{"formula": "TaNiPt", "sg": "Ama2, no. 40", "xc": "DFT-r2SCAN", "unscreened intraband plasma energy [eV]": 3.90, "lowest principal unscreened plasma frequency [eV]": 3.57, "lowest bulk plasmon energy [eV]": 15.76, "total solar absorptance of an opaque surface [%]": 50, "luminous transmittance T_lum for a 10 nm thin film [%]": 17, "width of the photon-energy range with hyperbolic dispersion [eV]": 0.00}
{"formula": "Rh7Ir3", "sg": "C2/m, no. 12", "xc": "DFT-r2SCAN", "unscreened intraband plasma energy [eV]": 8.52, "lowest principal unscreened plasma frequency [eV]": 7.76, "lowest bulk plasmon energy [eV]": 9.10, "−Re(ε)/Im(ε) at a wavelength of 633 nm": 0.96, "total solar absorptance of an opaque surface [%]": 17, "luminous transmittance T_lum for a 10 nm thin film [%]": 9}